First-principles data

hexagonal VS2 (vanadium(IV) sulfide) (#194), layer: kind 2 of 2; r²SCAN+rVV10; net magnetic moment of the monolayer: 1 μB per formula unit; layer thickness d (between outermost atomic centres): 2.96 Å; monolayer strain on release from the crystal: -1.0 %; interlayer d-spacing of the bulk: 5.90 Å; minimum interatomic separation between neighbouring layers: 3.51 Å
monoclinic MoSe10Ta4 (#8); r²SCAN+rVV10; net magnetic moment of the monolayer: 1.77 μB per formula unit; layer thickness d (between outermost atomic centres): 3.39 Å; monolayer strain on release from the crystal: 0.0 %; interlayer d-spacing of the bulk: 6.47 Å; minimum interatomic separation between neighbouring layers: 3.66 Å